DFT results

crystal & space group & system & theory & remark & result \\
\hline
N$_{2}$SI$_{2}$ & #14 & nanosheet, layer number N = 1 & r2SCAN+D3(BJ) & - & cleavage energy 0.16 J/m² \\
a-Al$_{0.83}$Hf$_{0.17}$O$_{0.74}$N$_{0.56}$ & - & - & r2SCAN+rVV10 & a learned potential made the glass & specific heat capacity in the harmonic approximation at 500 K 0.665 J/g·K; specific heat capacity in the harmonic approximation at 600 K 0.700 J/g·K \\
Ca$_{2}$MgTeO$_{6}$ & #12 & - & r2SCAN & - & low-frequency dielectric constant 15.9 \\
BaGeSb & #187 & - & r2SCAN+rVV10 & - & DOS at the Fermi level (SOC included) 0.43 per eV per atom \\
Cu$_{8}$Si & #139 & - & r2SCAN & - & rigidity modulus 53 GPa; tensile modulus 144 GPa \\
Hf2MnIr & P4/mmm & (110) surface, 6.7 Å film & PBEsol & - & net magnetic moment μ 0.41 μB per atom \\
Sr$_{2}$Pd$_{4}$GeP$_{3}$ & #115 & - & r2SCAN & - & L* value 81; redness (a*) -6; b* (CIELAB color) 25; chroma C* 26 \\
LiBC & P63/mmc & - & phonons at Γ and the response to a field (r2SCAN+rVV10) & - & static permittivity entered in the AMSET transport calculation 15.1; effective POP energy 71 meV \\
TiNbMo3 & R3m & - & MACE-MPA-0 (machine-learned potential) & - & lowest q = 0 optical phonon frequency ν$_{opt}$ (minus sign if imaginary) 193.9 cm⁻¹ \\
CsBaIrH$_{6}$ & #216 & - & r2SCAN+SOC & doubtful & effective mass of electrons 1.15 m0 \\
Si & - & defect pair of a substitutional indium atom and a substitutional phosphorus atom (InSi–PSi) & HSE06 & - & pair binding energy (positive if bound) for In$_{\mathrm{Si}}$[-1] + P$_{\mathrm{Si}}$[+1] -> (In$_{\mathrm{Si}}$-P$_{\mathrm{Si}}$)[0] 0.88 eV \\
Sn$_{2}$GeSe$_{3}$ & #156 & - & HSE06 & - & cell parameter a 4.123 angstrom; cell length c 10.69 angstrom; crystallographic density D$_{x}$ 5.771 g/cm³; mean nearest-neighbour (NN) spacing 2.793 angstrom; closest atom–atom distance 2.712 angstrom \\
CuMg$_{4}$O$_{5}$ & #12 & - & r2SCAN & - & b-axis hole effective mass 2.9 m0; hole effective mass m$_{h}$* at 4° from the (001) normal 15 m0 \\
Na2BaPuCl8 & P2/m & - & r2SCAN+U & - & volume 30.6 Å³/atom \\
Rb$_{2}$NiPt$_{2}$S$_{4}$ & #69 & - & r2SCAN+rVV10 & - & m$_{h}$* (∥ c) 1.3 m0; m$_{h}$* along a 1.8 m0; b-axis hole effective mass 3.1 m0 \\
MnNb$_{12}$O$_{11}$ & #139 & - & r2SCAN & the magnetic order is undecided & largest site-resolved magnetic moment 1.10 μB; magnetic polarization J 0.04 T; unsigned degree of spin polarisation at E$_{F}$ 0.00 %; FM stabilisation energy against the most favourable competing order -1 meV per magnetic atom \\
ilmenite-type LiAsO$_{3}$ & - & - & r2SCAN & - & As quadrupolar coupling magnitude 11.5 MHz; highest ν$_{NQR}$(As) 5.73 MHz; principal component of the electric field gradient at the oxygen site -11.4 ×10²¹ V/m²; EFG asymmetry (O) 0.85; O quadrupolar coupling magnitude 7.06 MHz; highest ν$_{NQR}$(O) 1.91 MHz \\
PtAg$_{3}$ & - & (010) surface slab, thickness ≈ 8 Å, indexed as {110} in the underlying cubic cell, Cd substituted for the outermost Ag & r2SCAN & - & computed E$_{gap}$ 0.00 eV \\
La2FeIr4Si3 & P-4m2 & - & PBEsol+DMFT & not the ground state & largest persistent d-electron local moment in the paramagnet 2.035 μB; largest unscreened (instantaneous) d-shell local moment 2.470 μB \\
NbVO$_{5}$ & #129 & (101)-oriented surface, O termination above O and O & r2SCAN & - & vertical relaxation of surface oxygen (negative towards the centre of the slab) 0.27 angstrom \\
monoclinic BiO$_{2}$(001)/X$_{1}$-La$_{2}$SiO$_{5}$(010) & - & - & r2SCAN+rVV10 with HSE06 band edges & - & band offset VBM(film) − VBM(substrate) -0.31 eV; band offset CBM(film) − CBM(substrate) -4.24 eV \\
Zr$_{6}$RhP$_{2}$ & #189 & - & r2SCAN & - & principal component of the electric field gradient at the rhodium site 17.8 ×10²¹ V/m²; EFG asymmetry (Rh) 0.00; principal component of the electric field gradient at the phosphorus site -0.20 ×10²¹ V/m²; EFG asymmetry (P) 0.00 \\
CaAu$_{2}$Sb$_{2}$ & #11 & - & r2SCAN+rVV10 & - & principal component of the electric field gradient at the calcium site -0.74 ×10²¹ V/m²; EFG asymmetry (Ca) 0.97; Ca quadrupolar coupling magnitude 0.733 MHz; highest ν$_{NQR}$(Ca) 0.141 MHz \\
Sc$_{6}$AsP$_{2}$S$_{3}$ & #12 & - & HSE06 & - & formation energy per atom -1.90 eV atom⁻¹ \\
Ca$_{2}$Au$_{3}$Sb & #69 & - & r2SCAN & - & Au–Sb nearest-neighbor distance 2.70 angstrom; shortest Au–Au distance 2.71 angstrom; Ca–Au nearest-neighbor distance 3.24 angstrom \\
Cu2BeSiTe4 & I-4 & - & r2SCAN, of the electrons alone, at long wavelengths & - & optical anisotropy Δn 0.014; refractive index 3.236 \\
In$_{3}$BiSe & #11 & - & r2SCAN+rVV10 & - & density of states at the Fermi level 0.013 per eV per atom \\
YMnNiC$_{2}$ & #119 & - & r2SCAN & - & L* value 76; redness (a*) -8; b* (CIELAB color) 6; chroma C* 10 \\
FrCsTiCl$_{6}$ & #216 & - & r2SCAN & - & lowest q = 0 optical phonon frequency ν$_{opt}$ (minus sign if imaginary) 45.65 cm⁻¹; mean clamped-ion dielectric constant 2.998; long-wavelength refractive index n$_{∞}$ averaged over polarisation directions 1.732; optical anisotropy Δn (n$_{e}$ − n$_{o}$) 0.000 \\
AgNb3O8 & Cm & S substituting for O (site 7 of 8), 1 in 24 & HSE06 & doubtful: it includes the strain energy of another functional's geometry & substitution energy E$_{sub}$ 3.77 eV \\
Pt$_{3}$In$_{2}$As & #63 & - & r2SCAN & - & density of states at the Fermi level 0.34 per eV per atom \\
Mg2GeSiN4 & Pmn21 & - & r2SCANh, of the electrons alone, at long wavelengths & - & optical anisotropy Δn 0.092; refractive index 2.062 \\